First-principles data

PET-OMAD-S (machine-learned potential) run on Mg4CuAg3Sb4 in P-43m finished: mean coefficient of linear thermal expansion at T = 300 K = 20.20 10⁻⁶/K, Grüneisen γ(300 K) = 2.084, heat capacity at 300 K under constant pressure = 298.3 J/(mol K), S at 298.15 K = 466.9 J/(mol K)
r2SCAN+rVV10 run on MnY6Sb2 in P-62m, no. 189 finished: E above hull = 0.0 meV per atom, atomization energy per atom = 4.61 eV atom⁻¹, total density of states (TDOS) at E_F = 0.31 per eV per atom, bare Sommerfeld coefficient = 6.66 mJ/(mol K²), mass density = 5.50 g/cc, DFT+SOC formation energy = -0.710 eV atom⁻¹
r²SCAN run on Ga2Ag3Ba in Cmcm, no. 63 finished: E above hull = 26 meV per atom, atomization energy per atom = 2.99 eV atom⁻¹, total density of states (TDOS) at E_F = 0.46 per eV per atom, bare Sommerfeld coefficient = 6.54 mJ/(mol K²), mass density = 7.46 g/cc
r²SCAN run on AgRhBa4 in C2/c, no. 15 finished: E above hull = 49 meV per atom, atomization energy per atom = 2.93 eV atom⁻¹, total density of states (TDOS) at E_F = 0.30 per eV per atom, bare Sommerfeld coefficient = 4.26 mJ/(mol K²), mass density = 5.08 g/cc